Fe3 Ta5 in P63/mcm, hexagonal was studied in r²SCAN, where its avg. Bader charge (Ta) equals 0.71 e and its avg. Bader charge (Fe) equals -1.18 e.

Cu1 Sb1 Sr1 Te3 in P21/m, monoclinic was studied in r²SCAN+rVV10, where its avg. Bader charge (Sr) equals 1.46 e, its avg. Bader charge (Cu) equals 0.13 e, its avg. Bader charge (Sb) equals 0.74 e and its avg. Bader charge (Te) equals -0.78 e.

Within r²SCAN, Mn2 Ni1 Zr3 in P4/mmm, tetragonal is found to have an avg. Bader charge (Zr) of 0.92 e, an avg. Bader charge (Mn) of -0.71 e and an avg. Bader charge (Ni) of -1.34 e.

Ca2 Na3 O6 Ta1 in Fddd, orthorhombic was studied in r²SCAN, where its avg. Bader charge (Na) equals 0.86 e, its avg. Bader charge (Ca) equals 1.54 e, its avg. Bader charge (Ta) equals 2.94 e and its avg. Bader charge (O) equals -1.44 e.

Within r²SCAN+U+rVV10, Cl8 Cs3 Mn2 Tl1 in P-3m1, trigonal is found to have an avg. Bader charge (Cs) of 0.89 e, an avg. Bader charge (Tl) of 0.72 e, an avg. Bader charge (Mn) of 1.40 e and an avg. Bader charge (Cl) of -0.77 e.

Ca2 Cl8 Pu1 Rb1 in P2/m, monoclinic was studied in r²SCAN+U, where its avg. Bader charge (Rb) equals 0.86 e, its avg. Bader charge (Ca) equals 1.63 e, its avg. Bader charge (Pu) equals 2.09 e and its avg. Bader charge (Cl) equals -0.78 e.

C9H12ClN3O3Zn in P-1, triclinic was studied in r²SCAN+rVV10, where its avg. Bader charge (N) equals -1.03 e, its avg. Bader charge (H) equals 0.21 e, its avg. Bader charge (Zn) equals 1.33 e, its avg. Bader charge (C) equals 0.40 e, its avg. Bader charge (O) equals -1.24 e and its avg. Bader charge (Cl) equals -0.69 e.

Al1 Bi9 Ca11 in Iba2, orthorhombic was studied in r²SCAN+rVV10, where its avg. Bader charge (Ca) equals 1.38 e, its avg. Bader charge (Al) equals 1.02 e and its avg. Bader charge (Bi) equals -1.80 e.

Cs1 Eu1 S4 Ta1 in P21/m, monoclinic was studied in r²SCAN+rVV10, where its avg. Bader charge (Cs) equals 0.84 e, its avg. Bader charge (Eu) equals 1.55 e, its avg. Bader charge (Ta) equals 2.01 e and its avg. Bader charge (S) equals -1.10 e.

Ni1 Pd2 Sn6 in P21/c, monoclinic was studied in r²SCAN, where its avg. Bader charge (Ni) equals -0.47 e, its avg. Bader charge (Pd) equals -0.69 e and its avg. Bader charge (Sn) equals 0.31 e.

Cu1 Ni9 Zr2 in P4/mmm, tetragonal was studied in r²SCAN, where its avg. Bader charge (Zr) equals 1.56 e, its avg. Bader charge (Ni) equals -0.35 e and its avg. Bader charge (Cu) equals 0.02 e.

La2ZnSi3 in Fmmm was studied in r²SCAN, where its avg. Bader charge (La) equals 1.38 e, its avg. Bader charge (Zn) equals -0.41 e and its avg. Bader charge (Si) equals -0.79 e.

K2Mo4O13 in P-1 was studied in r²SCAN, where its avg. Bader charge (K) equals 0.91 e, its avg. Bader charge (Mo) equals 2.77 e and its avg. Bader charge (O) equals -0.99 e.

As1 Cl1 S5 in P1, triclinic was studied in r²SCAN+rVV10, where its avg. Bader charge (As) equals 0.98 e, its avg. Bader charge (S) equals -0.10 e and its avg. Bader charge (Cl) equals -0.48 e.

Within r²SCAN+rVV10, Br4 Cs2 Hg2 Sn1 in I4/mmm, tetragonal is found to have an avg. Bader charge (Cs) of 0.84 e, an avg. Bader charge (Hg) of 0.05 e, an avg. Bader charge (Sn) of 1.03 e and an avg. Bader charge (Br) of -0.70 e.

Cu2 K1 O4 Y1 in P4/mmm, tetragonal was studied in r²SCAN+U, where its avg. Bader charge (K) equals 0.82 e, its avg. Bader charge (Y) equals 2.24 e, its avg. Bader charge (Cu) equals 1.03 e and its avg. Bader charge (O) equals -1.28 e.